Simulation summary

With hybrid DFT (HSE06), we obtain for monoclinic Be2Ga4Sn2SiO14 (space group P2_1, No. 4) a cell volume V (Z = 2) of 472.4 Å³ and a volume per atom of 10.27 Å³.
With DFT (r2SCAN), we obtain for monoclinic SrCu3SO3 (space group Pm, No. 6) a cell volume V (8 atoms) of 127.3 Å³.
Calculations on Ni2MnSi (space group Fm-3m) with revPBE yield a cell volume V of 189.7 Å³ and a number of atoms in the cell of 16.
Calculations on trigonal Sr3O2Se (space group P-3m1, No. 164) with DFT (PBEsol) yield a cell volume V (Z = 1) of 123.8 Å³.